DFT results

crystal	symmetry	functional	remark	total magnetic moment [μB/formula unit]
samarium nickel antimonide Sm2NiSb4	P-4m2, No. 115	r²SCAN	4f moments left out	0.00
CaLaFe2O6	Fm-3m	r²SCAN	another spin order may be lower	7.98
intermetallic Fe2Co3Sn	P-3m1, No. 164	vdW-DF-cx	-	10.02
Cu2MoO5	C2/m	r²SCAN	-	0.00
Ca2AgAl	Cmcm	r²SCAN	-	0.00
intermetallic V3Ni	Pm-3n, No. 223	r²SCAN	-	0.00
PtGeI6	R-3	r²SCAN+D4	-	0.00
Fe2CuGe2	Pmma	r²SCAN	-	0.00
gallium aluminum oxide GaAlO2	R-3m, No. 166	r²SCAN	-	0.00
Ni2TiSn	Fm-3m	BLYP	-	0.00
magnesium manganese arsenide MgMn2As2	P-4m2, No. 115	r²SCAN	-	0.00
I4Mg2PtTe2	P-3m1, No. 164	vdW-DF3-opt2	-	0.00
YBiO	P4/nmm	r²SCAN+rVV10	-	0.00
titanium nickel antimonide Ti5NiSb2	I4/mcm, No. 140	r²SCAN	-	2.45
cesium thallium bromide Cs4TlBr5	R-3m, No. 166	r²SCAN+rVV10	-	0.00
lead tantalum selenide PbTaSe2	P-6m2, No. 187	r²SCAN+rVV10	-	0.00
Th3Al3Si	Imm2	r²SCAN	-	0.00
Cu2S2SiTe2Zn	C2, No. 5	r²SCANh	-	0.00
sodium manganese iron fluoride NaMnFeF7	Cc, No. 9	r²SCAN+U	the magnetic order is undecided	1.0
CeNaP2Se6	P21/c, No. 14	AM05	-	1.0
cesium calcium niobium oxide CsCa3Nb8O16	P2/c, No. 13	r²SCAN	-	0.00
intermetallic Y16TiRh15	Fm-3m, No. 225	r²SCAN	the magnetic order is undecided	3.38
vanadium oxide V6O13	Fmmm, No. 69	r²SCAN+U	-	0.00
Y4Ti3SnO14	R-3m	HSE	-	0.00
cubic Laves phase Fe2Hf	-	LDA (VWN)	-	3.07
manganese iron oxide Mn2FeO5	Cmcm, No. 63	r²SCAN+U	-	2.0
Cl2H8MnN4	C2/m, No. 12	r²SCAN+rVV10	-	0.00
intermetallic Ni4Zn	R-3m, No. 166	PBEsol+SOC	doubtful; other calculations of this phase find no net moment	1.84
chalcopyrite BeGeP2	-	HSE06+D3	-	0.00
Bi6O12Po	R-3, No. 148	r²SCAN	-	0.00
scandium telluride Sc4Te5	C2/m, No. 12	r²SCAN	-	0.00
low-cristobalite AlO4P	C2221, No. 20	r²SCAN0	-	0.00